Computed values

Sc2Ge (P63/mmc); r2SCAN meta-GGA; lowest optical phonon at the zone centre (negative if imaginary) 121.0 cm⁻¹
CuAu-ordered Ga0.5Al0.5As (P-4m2, tetragonal); PET-OMAD-S (machine-learned potential); shear modulus (Hill average) 36.66 GPa; Young's modulus (Hill average) 92.64 GPa; Poisson's ratio (Hill average) 0.264; Vickers hardness (empirical estimate) 5.535 GPa; longitudinal speed of sound in a polycrystal 5.048 km/s; transverse speed of sound in a polycrystal 2.860 km/s
Y4Co4Ga (C2/m); r2SCAN meta-GGA (remark: the magnetic order is undecided); magnetic moment 0.37 μB/atom
Be3N4W (Pmn21, orthorhombic); r2SCAN meta-GGA; computed band gap 3.34 eV
AlB2-type B2Ta (P6/mmm, hexagonal); DFT (PBEsol); elastic constant C33 480.9 GPa; elastic constant C44 225.6 GPa; Poisson's ratio (Hill average) 0.229; longitudinal speed of sound in a polycrystal 6.972 km/s; transverse speed of sound in a polycrystal 4.134 km/s; elastic Debye temperature 654.1 K [experimental value: Debye temperature = 452 K (calorimetric, low temperature, acoustic modes only convention, low-temperature heat capacity)]
ordered Mo0.5W0.5S2, sheet; RPBE (remark: doubtful); hole mass (harmonic mean over directions) 2.600 m_e
BaBi8Te (R3m, rhombohedral); a learned potential, on a structure that the potential relaxed and DFT didn't; volume by a learned potential, on a structure that it relaxed and DFT didn't 36.71 Å³ per atom; formation energy by a learned potential, on a structure that it relaxed and DFT didn't -0.256 eV per atom; energy above rivals by a learned potential, on a structure that it relaxed and DFT didn't 163 meV per atom
InTi2W (Fm-3m, cubic); r2SCAN meta-GGA; density 9.58 g/cm³; cohesive energy 5.05 eV/atom; states at Fermi level 0.71 per eV per atom